According to r2SCAN + SOC, electrons in Ca3Pb (space group Pm-3m) (remark: The undoped crystal's own electrons and holes change the coefficient by 10 μV/K or more up to 10²⁰ per cm³ at 300 K, up to 10²⁰ at 600 K and up to 10²⁰ at 900 K, and the second set's often at heavier doping and lower temperature too. Those values hang on the overlap, and on giving electrons and holes the same relaxation time. r2SCAN can close a real gap. HSE06 gives these bands no gap) has a Seebeck coefficient at 900 K (doping 1e+18 per cm³) of -35 μV/K, a Seebeck coefficient at 900 K (doping 1e+19 per cm³) of -36 μV/K, a Seebeck coefficient at 900 K (doping 1e+20 per cm³) of -43 μV/K and a Seebeck coefficient at 900 K (doping 1e+21 per cm³) of -60 μV/K.

At the HSE06 + SOC level, holes in 1T-S2Zr shows a Seebeck coefficient at 900 K (doping 1e+18 per cm³) of 690 μV/K, a Seebeck coefficient at 900 K (doping 1e+19 per cm³) of 492 μV/K, a Seebeck coefficient at 900 K (doping 1e+20 per cm³) of 296 μV/K and a Seebeck coefficient at 900 K (doping 1e+21 per cm³) of 130 μV/K.

According to r2SCAN + SOC, electrons in monoclinic S3Sb2 (space group #14) has a Seebeck coefficient at 900 K (doping 1e+18 per cm³) of -700 μV/K, a Seebeck coefficient at 900 K (doping 1e+19 per cm³) of -503 μV/K, a Seebeck coefficient at 900 K (doping 1e+20 per cm³) of -310 μV/K and a Seebeck coefficient at 900 K (doping 1e+21 per cm³) of -142 μV/K.

At the HSE06 + SOC level, holes in rhombohedral C2F6MgO6S2 (space group #148) (remark: The holes are so heavy that they may hop rather than move in bands, which the calculation assumes) shows a Seebeck coefficient at 900 K (doping 1e+18 per cm³) of 891 μV/K, a Seebeck coefficient at 900 K (doping 1e+19 per cm³) of 692 μV/K, a Seebeck coefficient at 900 K (doping 1e+20 per cm³) of 494 μV/K and a Seebeck coefficient at 900 K (doping 1e+21 per cm³) of 293 μV/K.